At the PET-MAD-S 1.6+D3(BJ) (machine-learned potential) level, Bi3SbSe2Te4 in Pm shows a unit-cell volume of 321.7 Å³ and a number of formula units Z of 1. At the r²SCAN+rVV10 level, ZnBe4Se5 in P21 shows a unit-cell volume (20 atoms) of 360.8 Å³. At the DFT-r2SCAN level, Ti3CsO3 in C2/m shows a unit-cell volume (28 atoms) of 682.9 Å³. At the DFT-r2SCAN level, Ce4CNCl2 in P2/m shows a unit-cell volume (8 atoms) of 169.9 Å³. At the DFT-r2SCAN level, Hf4InS8 in R-3m shows a unit-cell volume (hexagonal axes) of 932.9 Å³ and a number of atoms in the cell of 39. According to MS-B86bl, HfGe3Zr4N2 in Fmmm has a unit-cell volume of 704.0 Å³ and a number of formula units Z of 4. At the DFT-HSE06 level, Mo2LiO4 in Imm2 shows a unit-cell volume (28 atoms) of 290.6 Å³. According to PET-OMat-S (machine-learned potential), Al2Ru in I4/mmm has a unit-cell volume of 84.05 Å³ and a number of formula units Z of 2. At the r²SCAN+U+rVV10 level, Sb2O3 in C2/c shows a unit-cell volume of 393.6 Å³, a number of atoms in the cell of 20 and a volume per atom of 19.68 Å³. At the DFT-HSE06 level, Sn3Si2Ge in Cm shows a unit-cell volume of 329.5 Å³ and a number of formula units Z of 2. At the PET-MAD-S 1.6 (machine-learned potential) level, GaAu2Zr in Fm-3m shows a unit-cell volume of 291.9 Å³ and a number of formula units Z of 4. According to DFT-r2SCAN, Sr3Ge2O7 in I4/mmm has a unit-cell volume (Z = 2) of 291.4 Å³. According to DFT-PBEsol, VTa2Si2Ge in Cmmm has a unit-cell volume (12 atoms) of 178.8 Å³. According to DFT-r2SCAN, TaLa6O12 in R-3 has a unit-cell volume (hexagonal axes, Z = 3) of 916.6 Å³. According to DFT-r2SCAN, La5YNi4Au4 in P-1 has a unit-cell volume (Z = 1) of 328.3 Å³ and a volume per atom of 23.45 Å³. At the MEAM (force field) level, Ni3Co4Mn in P-4m2 shows a unit-cell volume (Z = 1) of 89.25 Å³.